C26H32N2NiO2S4 in P-1
functional: r2SCAN+rVV10
Vzz(N): -11.1 ×10²¹ V/m²
η of the EFG at N: 0.04
magnitude of e²qQ/h at the N site: 5.49 MHz
maximum nitrogen nuclear quadrupole resonance (NQR) frequency: 4.17 MHz
Vzz(Ni): -16.7 ×10²¹ V/m²
η of the EFG at Ni: 0.19

RbHIF7 in P-1
functional: r2SCAN meta-GGA
compression modulus: 17 GPa

Pd3Pb on Si(111)
functional: r2SCAN meta-GGA
specific interface energy γi: -0.12 J/m^2

KLaTeS in R3m
functional: r2SCAN+rVV10
E above hull: 27 meV atom⁻¹
energy of cohesion: 4.63 eV atom⁻¹
D_calc: 4.22 g cm⁻³
E_form (SOC): -1.945 eV atom⁻¹

Nd2MgHfO6 in P21/c
functional: HSE06 hybrid DFT
remark: 4f levels left out
computed bandgap energy: 6.14 eV

MoZn in I4/mmm
functional: r2SCAN meta-GGA
D(EF): 0.33 per eV per atom

InTa7O19 in P-6c2
functional: r2SCAN meta-GGA
computed minimum direct band gap with spin-orbit coupling: 2.59 eV

In3BN4 in P-43m
functional: HSE06 hybrid DFT
compression modulus: 183 GPa

In2Ga2As3Sb in R3m
functional: vdW-DF-C09
electronic DOS in a window of about ±0.2 eV centered on the Fermi energy: 0.037 states/eV per atom

CaRhPd in Imma
functional: r2SCAN meta-GGA
log-log slope of magnetic moment versus volume: 8.48
hydrostatic bulk modulus: 118 GPa

CaBi2Te4 in R-3m
functional: HSE06 hybrid DFT
computed minimum direct energy gap: 1.25 eV

EuHgPb in P63mc
functional: r2SCAN meta-GGA
computed bandgap energy: 0.00 eV